DFT results

## SnCrNaF6 (space group P-31c)
DFT-HSE06 results
sizes of the largest moments within atomic spheres (Cr): 2.44 μB

## ZnNi5S (space group P4/mmm)
DFT-r2SCAN results
quadrupole coupling size (S): 2.54 MHz
highest NQR line (S): 1.27 MHz

## orthorhombic YFO (001) surface (space group Pnma)
r2SCAN+U results
surface energy: 1.5 J/m²

## Ru4WSc3 (space group R-3m)
DFT-r2SCAN results
interband ε2 (3 eV): 23
interband ε2 (5 eV): 14

## BaMg2Ag2 (space group I4/mmm)
DFT-r2SCAN results
remark: metallic, and in good metals electrons carry most of the heat
bulk over shear modulus: 2.68
longitudinal sound speed: 3.39 km/s
transverse sound speed: 1.69 km/s
mean sound speed: 1.90 km/s
Debye temperature: 189 K
minimum lattice thermal conductivity: 0.42 W/(m K)

## Ga4HgAs4S (space group R3m), at 600 K
DFT-r2SCAN results
frequency below which heat is carried in 100 nm grains (50%): 81 cm-1
frequency below which heat is carried in 100 nm grains (90%): 151 cm-1

## Ca2Pt3CuGe4 (space group P-4m2)
DFT-r2SCAN results
absorption of a small sphere in water (400 to 700 nm): 31 μm²/μm³
absorption of a small sphere in water (700 to 1350 nm): 5.0 μm²/μm³

## VIn2F6 (space group C2/m), spins ferromagnetic
BLYP results
remark: doubtful: it includes the strain energy of another functional's geometry
energy of formation: -2.6 eV per atom

## Pt4Ta3 (110) surface (space group I4/mmm), 9.5 Å film
DFT-r2SCAN results
mean distance to the nearest neighbour: 2.642 Å
distance between the film's outermost nuclei: 7.184 Å
shortest distance between two atoms: 2.621 Å

## OsLi5O6 (space group C2/m)
DFT-HSE06 results
calculated band gap: 1.4 eV

## MgGaZnTa (space group I-4m2)
DFT-PBEsol results
lowest optical phonon at the zone centre (negative if imaginary): 118.9 cm⁻¹

## PrRbSe2 (space group R-3m)
r2SCAN+rVV10 results
remark: without LO-TO splitting
top optical phonon: 171 cm⁻¹